r2SCAN+U predicts that La2ZnCoO6 (#148) has a La 5d electron count per atom (filled states) of 1.1, a normalized first moment of the occupied La 5d projected density of states about the VBM of -2.60 eV, a La 4f electron count per atom (filled states) of 0.2, a normalized first moment of the occupied La 4f projected density of states about the VBM of -1.74 eV, a Zn 3d electron count per atom (filled states) of 9.9 and a normalized first moment of the occupied Zn 3d projected density of states about the VBM of -4.73 eV.

HSE03 predicts that Ca3AlO (#221) (-0.5% uniaxial strain along [110]) has a softest optical mode frequency at q = 0 (negative if unstable) of 151.7 cm-1.

r2SCAN+rVV10 predicts that CoTa2Se5 (#63) has a maximum ρλ over the transport axes of 443 ×10⁻¹⁶ Ω m² and a spin polarization of the current of 10 %.

BEEF-vdW predicts that PtN2O2 (#166) (remark: without LO-TO splitting) has a maximum zone-center phonon frequency (no LO-TO splitting) of 2438 cm-1.

r²SCAN predicts that Ni6IrZn (#123) has a magnetic moment per atom of 0.59 μ_B/atom.

r²SCAN predicts that the Pt(4f) photoemission peak of L12 Pt3Ag (#221) (reference: platinum, in space group 225) has a Fermi-level-referenced binding energy (BE) of 70.92 eV, a binding energy shift ΔE_B of -0.15 eV, an initial-state BE shift of -0.36 eV and a final-state contribution to the core-level shift of 0.21 eV.

r2SCAN+rVV10 gives amorphous C70H30 at 2.675 g/cm³ (remark: a learned potential made the glass; the glass is under strong stress) a Cahill-Pohl lower limit to the thermal conductivity at 300 K of 2.0 W m⁻¹ K⁻¹, a high-T Cahill-Watson-Pohl minimum thermal conductivity of 5.8 W m⁻¹ K⁻¹, a longitudinal acoustic (LA) sound velocity v_LA of 14.6 km/s and a transverse speed of sound of 8.76 km/s.

r2SCAN+rVV10 predicts that Ba6BiAs2P (#14) has an average net Bader charge per Ba atom of 1.26 e, an average net Bader charge per Bi atom of -1.83 e, an average net Bader charge per As atom of -1.91 e and an average net Bader charge per P atom of -1.94 e.

HSEsol gives MgSnSi2O6 (#146) a theoretical E_gap of 3.99 eV.

r2SCAN+U gives V5O12 (P21/c) a theoretical minimum direct band gap of 0.74 eV.

RPBE predicts that ZrTa2B4(112) (#71) (remark: on (112), O next to Ta, H to B, Ta and Zr) has a RPBE energy of H2O fragments coadsorbed on neighboring sites of -1.76 eV.

r2SCAN+rVV10 predicts that C9H24Al2N2 (#13) has an n-type DOS effective mass of 0.77 m_e, an effective density of states in the conduction band at 300 K of 1.7e+19 per cm³, an energy offset of the second conduction band from the first of 0.47 eV, a m_h* of 16 m_e, a m_h* (DOS) of 17 m_e and a VB effective density of states at 300 K of 1.7e+21 per cm³.

r²SCAN gives Co3Rh2 (#12) an intraband plasma frequency of 5.68 eV, an rms electron group velocity at E_F of 4.27 ×10⁵ m/s, a resistivity–mean free path product (ρλ) of 7.68 ×10⁻¹⁶ Ω m², a smallest intraband plasma frequency of 5.37 eV, a plasma frequency along the direction where it is highest of 6.07 eV and a best-axis ρλ of 7.40 ×10⁻¹⁶ Ω m².

r²SCAN gives MgCN2 (#166) a temperature coefficient of the valence band edge at 300 K (fixed lattice) of 0.38 meV/K, a shift of the valence band top due to zero-point vibrations in a fixed cell of 263 meV and a VB edge energy shift ΔE_v at 300 K excluding lattice expansion of 323 meV.

r²SCAN gives La5Pt2O12 (#12) a site-resolved magnetic moment (Pt) of 0.17 μ_B.

HSE gives Y4TiSi2O9F6 (#63) a theoretical E_gap of 4.58 eV.

r2SCAN+rVV10 gives PtSbS4 (#12) a lightness (L*) of 67, a CIE 1976 a* coordinate of -2, a b* coordinate in CIELAB colour space of -6 and a CIELAB chroma of 7.

r2SCAN+rVV10 predicts that C18H4Cl4N4S4 (#2) has a ΔE_f of 0.09 eV atom⁻¹.

r²SCAN gives Ti2Rh5Al (Pbam) a g(E_F) of 0.54 per eV per atom.

r²SCAN predicts that BaPdO3 (#186) has a basal-plane hole effective mass of 9.2 m_e and a hole effective mass along c of 1.8 m_e.

r2SCAN+SOC predicts that Ti2NbPt (#225) has a N(E) within ~0.2 eV of E_F of 0.991 states/eV per atom and an average Fermi velocity of 2.674 10⁵ m/s.

r²SCAN predicts that CaLaON (#123) has an electric field gradient (EFG) V_zz at calcium nuclei of -4.27 ×10²¹ V/m², a quadrupole asymmetry parameter for calcium of 0.00, a Ca NQCC (absolute value) of 4.21 MHz, a highest zero-field quadrupole resonance frequency of the Ca nuclei of 0.903 MHz, an electric field gradient (EFG) V_zz at lanthanum nuclei of 9.71 ×10²¹ V/m² and a quadrupole asymmetry parameter for lanthanum of 0.00.

r²SCAN gives BeCO3 (#167) a mass density of 3.21 g/cm³, a decomposition energy (negative if stable) of 271 meV per atom and an energy of cohesion of 5.75 eV atom⁻¹.

HSE predicts that In3Al4As6Sb (Imm2) has a theoretical minimum vertical band gap of 1.109 eV.

r²SCAN predicts that Li2AgGa (F-43m) has a mass density of 5.23 g/cm³, a decomposition energy (negative if stable) of 7 meV per atom, an energy of cohesion of 2.50 eV atom⁻¹ and a total density of states (TDOS) at E_F of 0.30 per eV per atom.

r2SCAN+U predicts that BaCrAsO6 (#149) (at 600 K) has a κ_lat (a axis) of 3.2 W m⁻¹ K⁻¹, a κ_L along b of 3.2 W m⁻¹ K⁻¹ and a κ_L,c of 1.6 W m⁻¹ K⁻¹.

r2SCAN+U predicts that Sr2TiMoO6 (#47) has an intraband plasma frequency of 2.17 eV, an rms electron group velocity at E_F of 5.87 ×10⁵ m/s, a resistivity–mean free path product (ρλ) of 61.3 ×10⁻¹⁶ Ω m², a smallest intraband plasma frequency of 0.09 eV, a plasma frequency along the direction where it is highest of 3.75 eV and a best-axis ρλ of 20.6 ×10⁻¹⁶ Ω m².

OFR2 predicts that Ti6RhPd (#200) has a cell volume per atom of 15.6 A^3/atom.

r²SCAN predicts that LaZr2Zn9 (R-3m) has a bulk modulus B of 97 GPa.

r2SCAN+rVV10 and r2SCAN gives ZnIn2TeSe3 (#1) an electron–LO-phonon coupling constant α_e of 0.373, a polaron binding energy for electrons of 9.0 meV, an electron polaron effective mass of 0.15 m_e, a Fröhlich electron-phonon coupling parameter for holes of 0.701, a stabilisation energy of the hole polaron of 17 meV and a ⟨ħω_LO⟩ of 24 meV.

r²SCAN predicts that B2 ScCu (#221) has a superconducting critical temperature T_c at μ* = 0.10 of 1.2 K and a superconducting critical temperature T_c at μ* = 0.16 of 0.33 K.

r2SCAN with spin–orbit coupling gives electrons in Al2SiS (I-42d) a thermopower S with 1e+18 carriers/cm³ at 300 K of -424 uV/K, a thermopower S with 1e+19 carriers/cm³ at 300 K of -234 uV/K, a thermopower S with 1e+20 carriers/cm³ at 300 K of -88 uV/K and a thermopower S with 1e+21 carriers/cm³ at 300 K of -28 uV/K.